Calculated properties

compound & space group & method & remark & result \\
\hline
CsRbIrCl4Br2 & I-4m2 & r2SCAN & another spin order may be lower & net moment per formula unit 1.00 μB \\
CsPd6S3 & Cmmm & r2SCAN & - & total magnetic moment per formula unit 0.00 μB \\